formula	symmetry	theory	remark	result
SnCdCu2O4	P-31m	DFT-r2SCAN	-	conventional cell volume (Z = 3) 331.0 Å³
AlCdON	Pmc21	DFT-r2SCAN	-	conventional cell volume 102.0 Å³; number of formula units Z 2; volume per atom 12.75 Å³
SiC3	P-4m2	PET-MAD-S 1.6 (machine-learned potential)	-	conventional cell volume 31.82 Å³; number of formula units Z 1
V2WGe6	C222	DFT-r2SCAN	-	conventional cell volume (18 atoms) 265.1 Å³; volume per atom 14.73 Å³
Mn2Sc3P3	P4/nmm	DFT-PBEsol	-	conventional cell volume (Z = 2) 245.0 Å³
HfP2S6	Fdd2	DFT-r2SCAN	-	conventional cell volume 1997 Å³; number of formula units Z 8
rock-salt YbSe	Fm-3m	B3LYP	-	conventional cell volume 221.0 Å³; number of atoms in the cell 8; volume per atom 27.62 Å³
Al3PS3	Pmm2	DFT-HSE06	-	conventional cell volume 151.4 Å³; number of atoms in the cell 7
HfGe	Pnma	DFT-HSE06	-	conventional cell volume (Z = 4) 145.6 Å³; volume per atom 18.20 Å³
Lu2O2Se (lutetium oxyselenide)	P-3m1	rev-vdW-DF2	-	conventional cell volume (5 atoms) 81.40 Å³; volume per atom 16.28 Å³
Cu2SrBaO8	P1	DFT-PBEsol	doubtful: it relaxed to a cell whose proportions differ from the given one's by over 8%	conventional cell volume 163.5 Å³; number of formula units Z 1
B3N2As	Imm2	MACE-MPA-0 (machine-learned potential)	doubtful: it relaxed to a cell whose proportions differ from the given one's by over 8%	conventional cell volume (12 atoms) 100.7 Å³; volume per atom 8.391 Å³